At the PET-OMat-S+D3(BJ) (machine-learned potential) level, GaSeCl [P2_1/m] (on the lattice of GaSCl) shows a lowest optical phonon at the zone centre (negative if imaginary) of 57.45 cm⁻¹.
According to GGA-PBEsol, Au3I2ClBr6 [C2/m] has a lowest optical phonon at the zone centre (negative if imaginary) of 20.75 cm⁻¹.
At the GGA-PBEsol level, SrPdAuAg [I-4m2] shows a lowest optical phonon at the zone centre (negative if imaginary) of 67.78 cm⁻¹.
At the HSE level, Pd2InHf [P4/mmm] shows a lowest optical phonon at the zone centre (negative if imaginary) of 82.36 cm⁻¹.
According to GFN1-xTB (tight binding), Ga5P2As2Sb [R3m] has a lowest optical phonon at the zone centre (negative if imaginary) of 26.68 cm⁻¹.
At the MACE-MPA-0 (machine-learned potential) level, ordered Tl2Sb0.5P0.5Bi [I-4] shows a lowest optical phonon at the zone centre (negative if imaginary) of 15.51 cm⁻¹.
At the HISS level, VNbC2 [P-6m2] shows a lowest optical phonon at the zone centre (negative if imaginary) of 295.8 cm⁻¹.
At the r²SCAN level, Hf2ZrN [Immm] shows a lowest optical phonon at the zone centre (negative if imaginary) of 116.5 cm⁻¹.
According to PBEsol+D3(BJ), alpha-O (at 4.5 GPa) has a lowest optical phonon at the zone centre (negative if imaginary) of 190.7 cm⁻¹.
At the PET-OMat-S (machine-learned potential) level, CdSnZn2Te4 [C2/m] shows a lowest optical phonon at the zone centre (negative if imaginary) of 28.70 cm⁻¹.
At the PET-OMAD-S (machine-learned potential) level, W4Mo [Fmmm] (+2.4% uniaxial strain along [010]) shows a lowest optical phonon at the zone centre (negative if imaginary) of 72.80 cm⁻¹.
At the r²SCAN level, ordered AlAs0.4P0.6 [R3m] (-1.5% biaxial strain in the (0001) plane) shows a lowest optical phonon at the zone centre (negative if imaginary) of 63.10 cm⁻¹, a mean electronic relative permittivity of 7.631, a long-wavelength refractive index (mean over directions) of 2.762 and a birefringence (extraordinary less ordinary index) of 0.025.
At the r²SCAN level, MgTe [R3m] (+1% biaxial strain in the (0001) plane) shows a lowest optical phonon at the zone centre (negative if imaginary) of 38.40 cm⁻¹, a mean lattice thermal conductivity at 300 K of 15.29 W/(m K), a lattice thermal conductivity across the c axis at 300 K of 15.54 W/(m K), a lattice thermal conductivity along the c axis at 300 K of 14.80 W/(m K) and a mean lattice thermal conductivity at 300 K with a single isotope of each element of 16.30 W/(m K).
According to PET-OMat-S (machine-learned potential), cubic ZnO2 (+3% biaxial strain in the (001) plane) has a lowest optical phonon at the zone centre (negative if imaginary) of 109.2 cm⁻¹.
At the GGA-PBEsol level, HgZnTe2 [P3m1] shows a lowest optical phonon at the zone centre (negative if imaginary) of 18.45 cm⁻¹.
At the HSE06+D3 level, Li2HfCl6 [P-31m] (on the lattice of Li2HfBr6) shows a lowest optical phonon at the zone centre (negative if imaginary) of 53.85 cm⁻¹.
At the LDA level, LaAg2Al2 [I4/mmm] shows a lowest optical phonon at the zone centre (negative if imaginary) of 61.96 cm⁻¹.
According to HSE, Mo3Ag [Immm] has a lowest optical phonon at the zone centre (negative if imaginary) of 120.2 cm⁻¹.
According to HSE, CuAu2AsSe4 [I-42m] has a lowest optical phonon at the zone centre (negative if imaginary) of -26.74 cm⁻¹.
At the HSE level, Ba2IrO4 [I4/mmm] shows a lowest optical phonon at the zone centre (negative if imaginary) of 94.80 cm⁻¹.
According to GGA-PBEsol, LiAlSe2 [P-3m1] has a lowest optical phonon at the zone centre (negative if imaginary) of 131.5 cm⁻¹, a mean electronic relative permittivity of 7.444, a long-wavelength refractive index (mean over directions) of 2.728 and a birefringence (extraordinary less ordinary index) of -0.214.
At the N12 level, YCuOSe [P4/nmm] (at 5 GPa) shows a lowest optical phonon at the zone centre (negative if imaginary) of 85.14 cm⁻¹, a mean electronic relative permittivity of 7.942, a long-wavelength refractive index (mean over directions) of 2.818 and a birefringence (extraordinary less ordinary index) of -0.247.
At the r²SCAN level, BeAg2GeTe4 [I-42m] (on the lattice of BeAg2SnTe4) shows a lowest optical phonon at the zone centre (negative if imaginary) of 42.02 cm⁻¹.
At the r2SCAN+D3(BJ) level, TeAt [P-1] shows a lowest optical phonon at the zone centre (negative if imaginary) of -33.21 cm⁻¹.
At the MACE-MPA-0+D3(BJ) (machine-learned potential) level, BiSbOTe2 [Cmc2_1] shows a lowest optical phonon at the zone centre (negative if imaginary) of -67.83 cm⁻¹.
At the HSE level, NiZrO3 [R-3] (+0.5% biaxial strain in the (10-10) plane) shows a lowest optical phonon at the zone centre (negative if imaginary) of 166.4 cm⁻¹.
According to r2SCAN+D3(BJ), NbS2Cl2 [C2/m] has a lowest optical phonon at the zone centre (negative if imaginary) of 94.12 cm⁻¹.
At the r²SCAN level, MgGa2O4 [R3m] shows a lowest optical phonon at the zone centre (negative if imaginary) of 133.6 cm⁻¹ and a lattice thermal conductivity along the c axis at 300 K of 19.17 W/(m K). In experiments on MgGa2O4 (spinel, Fd-3m), the thermal conductivity is 16.26 W/(m K) (single crystal, 298 K).
At the Stillinger-Weber (force field) level, ordered Cd0.5Hg0.5Se0.5Te0.5 [R3m] (+2% biaxial strain in the (0001) plane) shows a lowest optical phonon at the zone centre (negative if imaginary) of 32.88 cm⁻¹.
According to PET-OMat-S (machine-learned potential), Al5N2P3 [R3m] has a lowest optical phonon at the zone centre (negative if imaginary) of 72.30 cm⁻¹.
At the r²SCAN level, D022 HfAl3 shows a lowest optical phonon at the zone centre (negative if imaginary) of 134.4 cm⁻¹.
According to HSE, ordered MgSn0.5Si0.5P2 [I-4] has a lowest optical phonon at the zone centre (negative if imaginary) of 110.7 cm⁻¹.